Calculated properties

[r2SCAN+U] MnHfSnO6 in P42nm: Neel temperature = 11 K, mean field temperature = 16 K, Curie Weiss temperature = 11 K, magnon bandwidth = 4.6 meV, fastest magnon speed = 0.52 km/s, slowest magnon speed = 0.43 km/s
[r2SCAN with HSE06 band edges] CoAsS in Pmn21, Br_S, in the growth that favours it most (remark: further charges may be stable): formation energy with Fermi level at valence band top (charge +1) = 1.46 eV, formation energy with Fermi level at valence band top (charge 0) = 2.26 eV
[r²SCAN] AgGa3Al2 in C2/m: plasma frequency = 7.16 eV, rms Fermi velocity = 10.0 ×10⁵ m/s, resistivity times mean free path = 10.3 ×10⁻¹⁶ Ω m², lowest plasma frequency = 6.48 eV, highest plasma frequency = 7.96 eV, resistivity times mean free path along best axis = 8.85 ×10⁻¹⁶ Ω m²
[HSE06 with spin–orbit coupling] CdP2 in I4122, electrons in the conduction band: Seebeck coefficient at 300 K (doping 1e+18 per cm³) = -401 μV/K, Seebeck coefficient at 300 K (doping 1e+19 per cm³) = -210 μV/K, Seebeck coefficient at 300 K (doping 1e+20 per cm³) = -66 μV/K
[HSE] GaAlTe3 in Cc, (010) face, 12.6 Å film: mean distance to the nearest neighbour = 2.577 Å, distance between the film's outermost nuclei = 11.12 Å, shortest distance between two atoms = 2.515 Å
[EAM (force field)] TiAg in P4/mmm (remark: without LO-TO splitting): highest zone-center phonon = 230 cm⁻¹
[r2SCAN+D3] RbTi2(PO4)3 in R-3c: isotropic shear modulus = 62.1 GPa, isotropic Young's modulus = 160 GPa, isotropic Poisson's ratio = 0.291, elastic constant C11 = 178 GPa, elastic constant C12 = 73.0 GPa, elastic constant C13 = 111 GPa
[r2SCAN+rVV10] wurtzite MgSe, neutral V_Mg, Mg-rich: change of net moment = 0.0 μB